Q: What does LDA give for InAlPBi [P222₁, No. 17]?
A: The volume of the conventional unit cell (8 atoms) is 218.7 Å³ and the volume per atom is 27.34 Å³.

Task: estimate the PBE result for Zn₃PbSn₂P₆ [P-4m2, No. 115].
Answer: volume of the conventional unit cell (12 atoms) 284.0 Å³

Task: estimate the r2SCAN+rVV10 result for Ga₃Te₂ [P-3m1, No. 164].
Answer: volume of the conventional unit cell (Z = 16) 2256 Å³

Q: What does SevenNet-l3i5 (machine-learned potential) give for In₂AsN [P-4m2, No. 115]?
A: The volume of the conventional unit cell (Z = 1) is 86.14 Å³ and the volume per atom is 21.54 Å³.

Q: What does r2SCAN give for LaW₂N₃ [C2/m, No. 12]?
A: The volume of the conventional unit cell is 149.9 Å³ and the number of formula units Z is 2.

Task: estimate the r2SCAN result for ScNiGaN [P4/nmm, No. 129].
Answer: volume of the conventional unit cell 103.4 Å³ and number of formula units Z 2

Q: What does PBEsol give for ZnAlAsSe [R3m, No. 160]?
A: The volume of the conventional unit cell (hexagonal axes, 12 atoms) is 271.1 Å³.

Task: estimate the PBE result for ZrNb₂CN₂ [Immm, No. 71].
Answer: volume of the conventional unit cell 136.7 Å³ and number of formula units Z 2

Task: estimate the r2SCAN result for ZrN [P6₃/mmc, No. 194].
Answer: volume of the conventional unit cell 48.28 Å³ and number of atoms in the cell 4

Task: estimate the optB86b-vdW result for Ge₉Si [I-4, No. 82].
Answer: volume of the conventional unit cell 470.1 Å³ and number of formula units Z 2

Task: estimate the PET-OMat-S (machine-learned potential) result for In₂GaB₂N₅ [R3m, No. 160].
Answer: volume of the conventional unit cell (hexagonal axes, 30 atoms) 329.8 Å³

Task: estimate the r2SCAN+rVV10 result for CsCdAuS₂ [Cmme, No. 67].
Answer: volume of the conventional unit cell 551.8 Å³ and number of atoms in the cell 20

Q: What does r2SCAN give for Pd5Si [C2/m]?
A: The volume of the conventional unit cell (Z = 2) is 175.6 Å³.

Q: What does SevenNet-l3i5 (machine-learned potential) give for La10Co2InSn [I4/mmm]?
A: The volume of the conventional unit cell (Z = 2) is 845.5 Å³.

Task: estimate the r2SCAN result for Lu₃SiC [Pm-3m, No. 221].
Answer: volume of the conventional unit cell 99.30 Å³ and number of atoms in the cell 5

Task: estimate the r2SCAN+rVV10 result for Fr4H3F [Pm-3m].
Answer: volume of the conventional unit cell 248.2 Å³ and number of atoms in the cell 8

Task: estimate the PW91 result for L10 PdZn [P4/mmm, No. 123].
Answer: volume of the conventional unit cell (2 atoms) 28.62 Å³

Q: What does r2SCAN give for CaP₃ [C2/m, No. 12]?
A: The volume of the conventional unit cell (Z = 4) is 324.5 Å³ and the volume per atom is 20.28 Å³.

Q: What does MACE-MPA-0 (machine-learned potential) give for In₂BiSbO₈ [Immm, No. 71]?
A: The volume of the conventional unit cell is 320.9 Å³ and the number of atoms in the cell is 24.

Q: What does PBE give for Hf₃NbO₈ [Pmm2, No. 25]?
A: The volume of the conventional unit cell (Z = 1) is 133.5 Å³.

Task: estimate the r2SCAN result for SrCu₂GeS₄ [I222, No. 23].
Answer: volume of the conventional unit cell 336.6 Å³ and number of atoms in the cell 16

Task: estimate the optB86b-vdW result for tetragonal FeTe.
Answer: volume of the conventional unit cell 88.00 Å³ and number of atoms in the cell 4

Q: What does vdW-DF3-opt2 give for RaPtO3 [P63mc]?
A: The volume of the conventional unit cell is 162.5 Å³, the number of formula units Z is 2 and the volume per atom is 16.25 Å³.

Task: estimate the r2SCAN result for Li₂BiIO₅ [P2₁2₁2₁, No. 19].
Answer: volume of the conventional unit cell (Z = 4) 490.3 Å³ and volume per atom 13.62 Å³